{"compound": "ordered Hf₀.₇₅Zr₀.₂₅GeSb", "space_group": "#107", "system": "at 3 gigapascals", "method": "HSE06 hybrid DFT", "calculated bandgap energy [eV]": 0.00}
{"compound": "ordered Ba₁.₅Sr₀.₅NF", "space_group": "#8", "system": "hole carriers", "method": "r²SCAN+SOC", "remark": "The undoped crystal's own electrons and holes change the coefficient by 10 μV/K or more up to 10¹⁸ per cm³ at 900 K, and the second set's often at heavier doping and lower temperature too. Those values hang on the gap, and on giving electrons and holes the same relaxation time. r2SCAN usually makes a gap too narrow. HSE06 gives these bands a gap of 2.14 eV; The holes are so heavy that they may hop rather than move in bands, which the calculation assumes", "thermopower S with 1e+18 carriers/cm³ at 900 K [μV K⁻¹]": 498, "thermopower S with 1e+19 carriers/cm³ at 900 K [μV K⁻¹]": 692, "thermopower S with 1e+20 carriers/cm³ at 900 K [μV K⁻¹]": 499, "thermopower S with 1e+21 carriers/cm³ at 900 K [μV K⁻¹]": 300}
{"compound": "AgCsN₂O₆", "space_group": "#12", "method": "r²SCANh", "calculated bandgap energy [eV]": 4.10}
{"compound": "Mo₂Pt", "space_group": "#12", "method": "r2SCAN meta-GGA", "unscreened free-carrier plasma energy ħω_p [eV]": 4.58, "minimum unscreened ħω_p over polarizations [eV]": 3.69, "lowest plasmon energy ħω_pl [eV]": 12.39, "plasmonic FOM (−Re ε/Im ε) at 633 nm": 0.06, "solar absorptance at zero transmittance [%]": 34, "luminous transmittance T_lum for a 10 nm thin film [%]": 11}
{"compound": "alpha-uranium(VI) oxide", "space_group": "#164", "method": "r²SCAN+rVV10", "B0 [GPa]": 192}
{"compound": "Ca₃LaSb₃", "space_group": "#198", "system": "recoil-free γ-ray resonance absorption by antimony-121", "method": "r²SCAN+rVV10", "isomeric shift of Sb referred to InSb [mm/s]": 1.36, "quadrupolar coupling constant at the Sb nucleus [mm/s]": -3.15, "EFG Vzz (Sb) [×10²¹ V/m²]": 7.18, "η of the EFG at Sb": 0.86}
{"compound": "Ca₃Ga₂Ni₄", "space_group": "#12", "method": "r2SCAN meta-GGA", "mean Bader charge on calcium atoms [e]": 1.33, "mean Bader charge on nickel atoms [e]": -0.80, "mean Bader charge on gallium atoms [e]": -0.38}
{"compound": "Fe₁₃Ga₃", "space_group": "#38", "method": "r2SCAN meta-GGA", "B0 [GPa]": 155}